Computed values

Within r²SCAN+SOC, BaCaPdGa [R3m] is found to have a calculated band gap of 0.0 eV. RbTiBr₅ [Imm2, no. 44] was studied in HSE06, where its calculated band gap equals 2.9 eV. Within r2SCAN, lead(II) tellurate [Pbcn, no. 60] is found to have a calculated band gap of 2.6 eV. Ba₄Bi₂O₉ [P6₃/mmc, no. 194] was studied in GW (G0W0 from r²SCAN), where its calculated band gap equals 3.9 eV. Within HSE06, Sr₂ScF₇ [P2₁/c, no. 14] is found to have a calculated band gap of 9.0 eV. Within LDA, tetragonal palladium difluoride (initially in the rutile phase) is found to have a calculated band gap of 0.0 eV. PbMnNpO₅ [P1̄, no. 2] was studied in HSE06, where its calculated band gap equals 2.5 eV. Within r²SCAN+rVV10, CoNb₂Se₄S₂ [C2/m, no. 12] is found to have a calculated band gap of 0.0 eV. SnSi₄C [Imm2, no. 44] ((001) biaxial strain, ε = -3.6%) was studied in r2SCAN, where its calculated band gap equals 0.0 eV. Within HSE06, NaGd₂CuS₄ [Cmcm, no. 63] is found to have a calculated band gap of 1.9 eV. Within HSE06, AgCrTe2 [Cm] (remark: not the ground state; doubtful: so small a gap may close between the k-points) is found to have a calculated band gap of 0.1 eV. CaZr(BO3)2 [R-3] was studied in G0W0 with spin-orbit coupling, where its calculated band gap equals 7.5 eV. Pd₈Sn₃ [C2/m, no. 12] (uniaxial strain ∥ [100]: +3%) was studied in WC, where its calculated band gap equals 0.0 eV. CrRhPd₆ [P4/mmm, no. 123] was studied in MS-B86bl (remark: not the ground state; doubtful), where its calculated band gap equals 0.0 eV. Within HSE06, CsAgMnTe₃ [P2₁/m, no. 11] is found to have a calculated band gap of 0.0 eV. Within HSE06, chalcopyrite zinc silicon diphosphide ((001) biaxial strain, ε = +1%) is found to have a calculated band gap of 1.9 eV. Measurements on unstrained ZnSiP2 (chalcopyrite, I-42d) find a band gap of 2.07 eV.